[PBEsol] Ti2VCN2 [Immm, #71]: unit cell volume (12 atoms) = 109.9 Å³
[MACE-MPA-0 (a learned potential that was trained on PBE), at its own relaxed structure and not DFT's] A15 V3Ir [Pm-3n, #223]: unit cell volume (8 atoms) = 107.4 Å³, volume per atom = 13.43 Å³
[r2SCAN] LuGe2 [Cmcm]: unit cell volume = 239.5 Å³, number of atoms in the cell = 12
[SevenNet-l3i5 (machine-learned potential)] Fe2RuZn [Fm-3m]: unit cell volume = 207.2 Å³, number of formula units Z = 4
[r2SCAN] LiGd2RuO6 [P21/c, #14]: unit cell volume (Z = 2) = 230.6 Å³
[LDA] TaSiAs [P4/nmm, #129]: unit cell volume (Z = 2) = 93.25 Å³, volume per atom = 15.54 Å³
[r²SCAN+D3(BJ)] ErSeBr [Pmmn, #59] (remark: not the ground state): unit cell volume (6 atoms) = 180.4 Å³
[r2SCAN] Co7AsP3 [I4/mmm, #139]: unit cell volume = 537.7 Å³, number of formula units Z = 4, volume per atom = 12.22 Å³
[PET-MAD-S 1.6 (machine-learned potential)] Hf2TiAg [P4/mmm, #123]: unit cell volume (Z = 1) = 78.60 Å³
[PBEsol] Ge5Se6 [C2/m, #12]: unit cell volume (22 atoms) = 481.7 Å³, volume per atom = 21.89 Å³
[r²SCAN+SOC] Mg3Cu4Ga [I4/mmm]: unit cell volume (Z = 2) = 231.2 Å³, volume per atom = 14.45 Å³
[r2SCAN] Mg5Pd [P4/mmm, #123]: unit cell volume = 242.9 Å³, number of formula units Z = 2, volume per atom = 20.24 Å³
[PET-OMAD-S (machine-learned potential)] La2Ru6SiGe3 [P-6m2]: unit cell volume (12 atoms) = 203.4 Å³
[PBEsol] AgGaOS [P3m1]: unit cell volume = 65.04 Å³, number of formula units Z = 1, volume per atom = 16.26 Å³
[r2SCAN] ScHfMn4 [F-43m, #216]: unit cell volume (24 atoms) = 384.5 Å³, volume per atom = 16.02 Å³
[MACE-MPA-0 (machine-learned potential)] Pb3ZrTi2O9 [Pmm2, #25] (remark: doubtful: it relaxed to a cell whose proportions differ from the given one's by over 8%): unit cell volume = 222.0 Å³, number of atoms in the cell = 15
[PBE] PbSeO3 [Pnma, #62]: unit cell volume (20 atoms) = 345.2 Å³, volume per atom = 17.26 Å³
[r2SCAN] ThMnC2 [Amm2]: unit cell volume = 112.0 Å³, number of formula units Z = 2
[HSE06+D3] C13H6F3I2N [P212121, #19]: unit cell volume (Z = 4) = 1415 Å³, volume per atom = 14.15 Å³
[PBEsol] Y2TiIrSi2 [P-4m2, #115]: unit cell volume (Z = 1) = 112.7 Å³
[PBE+U] Eu2Cu3P2As2 [Ibam, #72]: unit cell volume = 702.0 Å³, number of formula units Z = 4
[SevenNet-l3i5 (machine-learned potential)] Hf2PtNiSi4 [Pm, #6]: unit cell volume (Z = 1) = 130.4 Å³
[MACE-MPA-0 (machine-learned potential)] NiAl6 [P-1, #2]: unit cell volume (Z = 1) = 108.6 Å³
[PBEsol] Mn4Fe3RuNi4Ga4 [P-43m, #215]: unit cell volume (16 atoms) = 186.6 Å³